1. InGaZnO4 (P2/m), Hf on In's site next to Mg on Zn's site, an ordered alloy: PBE0 binding energy of the complex for (Hf_{In}-Mg_{Zn})¹⁺ from Hf_{In}¹⁺ + Mg_{Zn}⁰ (energy cost of separating the pair) 0.06 eV